formula & symmetry & functional & theoretical lowest direct G₀W₀ quasiparticle gap including SOC [eV] & lowest direct bandgap relative to the fundamental bandgap (one-shot GW with spin-orbit interaction) [eV] \\
\hline
SnGeS₂ & P2₁ & G0W0@r2SCAN (with r2SCAN's spin-orbit coupling added) & 2.27 & 0.08 \\
Sr4Zr3O10 & Pbca & G0W0@r2SCAN (with r2SCAN's spin-orbit coupling added) & 5.99 & 0.06 \\
Bi₂TiO₅ & Cmc2₁ & G0W0@r2SCAN (with r2SCAN's spin-orbit coupling added) & 4.06 & 0.00 \\
CaY₂Te₄ & R3̄m & G0W0@r2SCAN (with r2SCAN's spin-orbit coupling added) & 2.75 & 0.71 \\
ScMoB₄ & Pbam & G0W0@r2SCAN (with r2SCAN's spin-orbit coupling added) & 0.56 & 0.18 \\
CdAl₄As₄S & R3m & G0W0@r2SCAN (with r2SCAN's spin-orbit coupling added) & 2.55 & 0.00 \\
zinc-blende GaP & F-43m & G0W0@r2SCAN (with r2SCAN's spin-orbit coupling added) & 2.85 & 0.46 \\